crystal; symmetry; case; theory; result
Ge(BF4)2; No. 5; -; r2SCAN+rVV10 shifted to the HSE06 gap; "direct-transition absorption onset at α = 1 × 10⁴ cm⁻¹ 7.34 eV; computed absorption threshold measured from the band-gap energy 0.05 eV; direct-transition absorption onset at α = 10 × 10⁴ cm⁻¹ 7.46 eV; absorption coefficient at 589 nm from direct transitions 0.00 per μm; ideal solar cell efficiency η (thickness L = 0.5 μm, direct absorption) 0.0 %"
BaNi2S4; P21/m; (010) surface, ending in half a plane of NiS2 over BaNiS2; r²SCAN; "energy of filled surface states above the top of the valence band 0.19 eV; energy of the lowest unoccupied surface state below the CBM 0.38 eV; scalar surface stress ½ Tr f (positive if tensile) -0.1 N/m"
YCuSnSe3; P21/m; at 300 K; r²SCAN; "50% quantile of the κL-weighted phonon frequency distribution 30 cm-1; 90% quantile of the κL-weighted phonon frequency distribution 119 cm-1"
LaCuFeO4(O2); No. 1; -; r2SCAN+U and HSE06; "maximum thickness-shear electromechanical coupling coefficient k² 7.9 %; maximum effective transverse piezoelectric stress constant of a clamped thin film 1.03 C/m²; energy-harvesting figure of merit FOM_max 9.8 GPa"